Computed values

formula	space group	theory	result
FeLi4Si2O7	No. 9	HSE06 hybrid DFT	magnitude of the largest Fe magnetic moment within atomic spheres 3.33 μ_B
In2Ti3S8	C2/m	HSE06 hybrid DFT	magnitude of the largest Ti magnetic moment within atomic spheres 0.72 μ_B
Mn2KCl6	No. 12	HSE06 hybrid DFT	magnitude of the largest Mn magnetic moment within atomic spheres 4.17 μ_B
Pd2HgLiF8	No. 12	HSE06 hybrid DFT	magnitude of the largest Pd magnetic moment within atomic spheres 0.31 μ_B
WBaTl2F8	No. 2	HSE06 hybrid DFT	magnitude of the largest W magnetic moment within atomic spheres 0.90 μ_B
Ce2PuO4Te	P4/mmm	HSE06 hybrid DFT	magnitude of the largest Pu magnetic moment within atomic spheres 3.78 μ_B; magnitude of the largest Ce magnetic moment within atomic spheres 0.90 μ_B
NiZnMgF6	No. 163	HSE06 hybrid DFT	magnitude of the largest Ni magnetic moment within atomic spheres 1.78 μ_B
NaCaCeF6	P3	HSE06 hybrid DFT	magnitude of the largest Ce magnetic moment within atomic spheres 0.94 μ_B
WNiLi4O6	No. 5	HSE06 hybrid DFT	magnitude of the largest Ni magnetic moment within atomic spheres 1.69 μ_B
FeTlBr2F	No. 123	HSE06 hybrid DFT	magnitude of the largest Fe magnetic moment within atomic spheres 3.37 μ_B
Pb2MnAlO8B2	No. 14	HSE06 hybrid DFT	magnitude of the largest Mn magnetic moment within atomic spheres 3.29 μ_B
IrBaLi2Cl8	No. 2	HSE06 hybrid DFT	magnitude of the largest Ir magnetic moment within atomic spheres 0.55 μ_B
Sn2MnBr6	No. 12	HSE06 hybrid DFT	magnitude of the largest Mn magnetic moment within atomic spheres 4.54 μ_B
MoNa2CsF6	No. 14	HSE06 hybrid DFT	magnitude of the largest Mo magnetic moment within atomic spheres 1.73 μ_B
Li2CoMnP2O8	No. 11	HSE06 hybrid DFT	magnitude of the largest Mn magnetic moment within atomic spheres 4.24 μ_B; magnitude of the largest Co magnetic moment within atomic spheres 2.64 μ_B
ReSrBa2O6	No. 148	HSE06 hybrid DFT	magnitude of the largest Re magnetic moment within atomic spheres 0.45 μ_B
double perovskite MnCoY2O6	-	HSE06 hybrid DFT	magnitude of the largest Mn magnetic moment within atomic spheres 2.72 μ_B; magnitude of the largest Co magnetic moment within atomic spheres 2.57 μ_B
UFeCl6	No. 12	HSE06 hybrid DFT	magnitude of the largest Fe magnetic moment within atomic spheres 3.62 μ_B; magnitude of the largest U magnetic moment within atomic spheres 1.87 μ_B
PbCu3TeO7	Pnma	HSE06 hybrid DFT	magnitude of the largest Cu magnetic moment within atomic spheres 0.74 μ_B; magnitude of the largest O magnetic moment within atomic spheres 0.13 μ_B
Mg3B7O13S	No. 120	HSE06 hybrid DFT	magnitude of the largest S magnetic moment within atomic spheres 0.65 μ_B
GaMo4Se4S4	F-43m	HSE06 hybrid DFT	magnitude of the largest Mo magnetic moment within atomic spheres 0.20 μ_B
ordered Ba1.5Ca0.5LaCu3O7	No. 35	HSE06 hybrid DFT	magnitude of the largest Cu magnetic moment within atomic spheres 0.65 μ_B
KBr2F8	No. 12	HSE06 hybrid DFT	magnitude of the largest Br magnetic moment within atomic spheres 0.14 μ_B
Cs2PO4	No. 11	HSE06 hybrid DFT	magnitude of the largest O magnetic moment within atomic spheres 0.37 μ_B